Simulation summary

compound & symmetry & method & remark & result \\
\hline
CaTiN2 & P4/nmm & r²SCAN & - & cell volume 107.4 Å³; number of atoms in the cell 8; volume per atom 13.43 Å³ \\
orthorhombic Ta$_{2}$MoWSi$_{8}$ & C222 & MACE-MPA-0 (machine-learned potential) & - & volume of the unit cell 332.9 Å³; number of formula units Z 2; volume per atom 13.87 Å³ \\
tetragonal TiSn$_{2}$O$_{4}$ & P4$_{2}$/mbc & HSEsol & - & volume of the unit cell (28 atoms) 417.5 Å³ \\
monoclinic CaLaAgHgO$_{4}$ & P2/c & r²SCAN & - & volume of the conventional unit cell 293.4 Å³; number of formula units Z 2 \\
rhombohedral Ga$_{4}$Al$_{3}$SbAs$_{6}$ & R3m & GGA-PBEsol & - & cell volume (hexagonal axes, Z = 3) 994.9 Å³; volume per atom 23.69 Å³ \\
Rb2ZrBr6 & Fm-3m & GGA-PBEsol & - & unit-cell volume 1198 Å³; number of formula units Z 4 \\
cubic ScAgPb & F$\bar{4}$3m & GGA-PBEsol & - & unit-cell volume 278.2 Å³; number of atoms in the cell 12 \\
tetragonal Hf$_{5}$Bi$_{4}$ & I4/m & r²SCAN+D3(BJ) & - & volume of the unit cell (18 atoms) 460.9 Å³ \\
hexagonal BaNiCuSi & P6$_{3}$mc & PET-OMat-S (machine-learned potential) & - & volume of the unit cell 166.5 Å³; number of formula units Z 2 \\
NbNi & R-3m & PET-OMat-S (machine-learned potential) & - & volume of the unit cell (hexagonal axes) 89.47 Å³; number of atoms in the cell 6 \\
orthorhombic K$_{2}$Th$_{2}$S$_{5}$ & Cmce & r²SCAN+rVV10 & - & volume of the conventional unit cell (36 atoms) 938.5 Å³; volume per atom 26.07 Å³ \\
YMnCuP2 & I-4m2 & SevenNet-0 (machine-learned potential) & not the ground state & volume of the unit cell (Z = 2) 145.5 Å³ \\
cubic Mg$_{2}$Mo$_{3}$C & P4$_{1}$32 & GGA-PBEsol & - & conventional cell volume (24 atoms) 337.9 Å³; volume per atom 14.08 Å³ \\
hexagonal CsTaSe$_{3}$ & P6$_{3}$mc & r²SCAN+rVV10 & - & unit cell volume 301.4 Å³; number of formula units Z 2; volume per atom 30.14 Å³ \\
PdPtNiGa & P4/nmm & HSE & - & cell volume 108.4 Å³; number of atoms in the cell 8; volume per atom 13.55 Å³ \\
trigonal CaBiF$_{6}$ & P$\bar{3}$ & SevenNet-l3i5 (machine-learned potential) & doubtful & cell volume (24 atoms) 551.8 Å³ \\